[r²SCAN+rVV10] C9H5N [P-1]: volume of the conventional unit cell (Z = 2) = 322.0 Å³
[SevenNet-l3i5 (machine-learned potential)] trigonal Hg2SeTe [P3m1]: unit cell volume = 136.2 Å³, number of formula units Z = 1
[DFT (PBE)] tetragonal PZT 50/50 (Pb2ZrTiO6) [P4mm]: unit cell volume = 143.1 Å³, number of atoms in the cell = 10
[r2SCAN meta-GGA] Ti7Mn8Sn5 [P4/m]: cell volume V = 343.8 Å³, number of formula units Z = 1, volume per atom = 17.19 Å³
[PET-MAD-S 1.6 (machine-learned potential)] monoclinic SrMgAg2Al2 [C2/m]: cell volume V = 268.8 Å³, number of formula units Z = 2
[r2SCAN meta-GGA] rock-salt GaTe [Fm-3m]: conventional cell volume = 201.3 Å³, number of atoms in the cell = 8
[r²SCAN+rVV10] triclinic C17H12Cl2N2O2S2 [P-1]: unit cell volume = 829.5 Å³, number of atoms in the cell = 74
[HSE06 hybrid DFT] tetragonal CaNiO [P4_2/mmc]: unit cell volume (Z = 2) = 87.63 Å³
[PET-OMAD-S (machine-learned potential)] tetragonal ordered Zr0.5Hf0.5O2 [I4_1/a]: cell volume V = 263.5 Å³, number of atoms in the cell = 24
[r2SCAN meta-GGA] triclinic erbium selenite (Er2(SeO3)3) [P-1]: unit-cell volume = 416.6 Å³, number of formula units Z = 2, volume per atom = 14.88 Å³
[SevenNet-0 (machine-learned potential)] SrAg3Al2 [P6/mmm]: conventional cell volume = 128.1 Å³, number of atoms in the cell = 6
[r2SCAN meta-GGA] rhombohedral Ba2SbCl [R-3m]: volume of the unit cell (hexagonal axes) = 483.2 Å³, number of atoms in the cell = 12
[PET-MAD (a learned potential that was trained on r²SCAN), at its own relaxed structure and not DFT's] Ba2TiO4 [P21/c]: unit cell volume (Z = 4) = 497.6 Å³
[r²SCAN+rVV10] tetragonal Tl2HgCl2F2 [I4/mmm]: unit cell volume (14 atoms) = 328.4 Å³
[r²SCAN+rVV10] In2Se2S [Cm]: conventional cell volume (Z = 4) = 522.2 Å³, volume per atom = 26.11 Å³
[r²SCAN+rVV10] Cs2FeCrS4 [Fddd]: unit-cell volume = 1855 Å³, number of formula units Z = 8, volume per atom = 28.98 Å³
[LAK] K2CuIn3Se6 [C2/c]: conventional cell volume = 2919 Å³, number of formula units Z = 8
[r2SCAN meta-GGA] rhombohedral Na2NbSbO6 [R3]: cell volume (hexagonal axes) = 388.2 Å³, number of atoms in the cell = 30, volume per atom = 12.94 Å³
[rMS-RPBEl] Heusler Co2FeSn [Fm-3m]: volume of the conventional unit cell = 212.8 Å³, number of atoms in the cell = 16
[DFT (PBEsol)] EuLiTeF [P4/nmm]: unit-cell volume (8 atoms) = 165.6 Å³, volume per atom = 20.70 Å³
[r²SCAN+rVV10] monoclinic potassium hexachlorotantalate(V) (KTaCl6) [C2/c]: cell volume V = 830.1 Å³, number of atoms in the cell = 32
[r²SCAN+D3(BJ)] PbSb2O6-type calcium metaantimonate: unit cell volume (Z = 1) = 119.0 Å³, volume per atom = 13.22 Å³
[DFT (PBEsol)] hexagonal ScIr3B2 [P6/mmm]: unit cell volume = 76.39 Å³, number of atoms in the cell = 6
[r2SCAN meta-GGA] MnGa3Nb11WO36 [P1]: conventional cell volume = 614.1 Å³, number of atoms in the cell = 52
[r2SCAN meta-GGA] orthorhombic BiMoN3 [Pmc2_1]: cell volume V = 143.2 Å³, number of atoms in the cell = 10
[DFT (PBEsol)] tetragonal Pt5CuP [P4/mmm]: unit cell volume (Z = 1) = 102.2 Å³
[DFT (PBEsol)] Na2AcYTe4 [P2/m]: volume of the unit cell (8 atoms) = 265.7 Å³
[r2SCAN meta-GGA] In6Bi3Pt [Cm]: cell volume V (Z = 2) = 576.0 Å³
[MACE-MPA-0 (machine-learned potential)] Ba2SrRuSe6 [R-3]: volume of the unit cell (hexagonal axes, Z = 3) = 896.5 Å³, volume per atom = 29.88 Å³
[HSE06 hybrid DFT] tetragonal calcium tungstate: cell volume V = 315.9 Å³, number of formula units Z = 4
[r2SCAN meta-GGA] cubic SrScMg4 [F-43m]: unit cell volume (Z = 4) = 646.8 Å³, volume per atom = 26.95 Å³
[r2SCAN meta-GGA] monoclinic LiCaCuSiS4 [Pc]: unit cell volume = 324.5 Å³, number of formula units Z = 2, volume per atom = 20.28 Å³